Calculated properties

Task: estimate the PBEsol result for MgHgZn2O4 (space group Pmm2, orthorhombic).
Answer: unit-cell volume 103.7 Å³ and number of formula units Z 1

Task: estimate the PBEsol result for SrPtAs (space group P-6m2, hexagonal).
Answer: unit-cell volume 69.25 Å³, number of atoms in the cell 3 and volume per atom 23.08 Å³

Task: estimate the vdW-DF result for GaSb2O4Br (space group P4/mmm, tetragonal).
Answer: unit-cell volume (8 atoms) 133.0 Å³ and volume per atom 16.62 Å³

Task: estimate the r2SCAN result for MnP-type vanadium monosulfide.
Answer: unit-cell volume 108.1 Å³ and number of formula units Z 4

Task: estimate the r²SCAN0 result for KZnAs (space group P4/nmm, tetragonal).
Answer: unit-cell volume (6 atoms) 144.0 Å³

Q: What does r²SCAN+D3(BJ) give for Mo4Se6TeS (space group P1)?
A: The unit-cell volume is 259.3 Å³ and the number of formula units Z is 1.

Task: estimate the r2SCAN result for Mg2Ag5 (space group C2/c, monoclinic).
Answer: unit-cell volume (Z = 4) 492.0 Å³ and volume per atom 17.57 Å³

Q: What does r2SCAN give for ThCr2Si2-type BaRu2As2 (space group I4/mmm)?
A: The unit-cell volume is 214.8 Å³, the number of atoms in the cell is 10 and the volume per atom is 21.48 Å³.

Task: estimate the optB86b-vdW result for CsAgBr2 (space group Cmcm, orthorhombic).
Answer: unit-cell volume (16 atoms) 531.2 Å³

Q: What does PBEsol give for Hg4CdSe2Te3 (space group R3m)?
A: The unit-cell volume (hexagonal axes, 30 atoms) is 965.2 Å³ and the volume per atom is 32.17 Å³.

Task: estimate the r2SCAN result for GdYFeSc3O6(O2)3 (space group P1, triclinic).
Answer: unit-cell volume 202.7 Å³, number of atoms in the cell 18 and volume per atom 11.26 Å³

Task: estimate the PBEsol result for AuCNS (space group R3m, rhombohedral).
Answer: unit-cell volume (hexagonal axes, 12 atoms) 247.0 Å³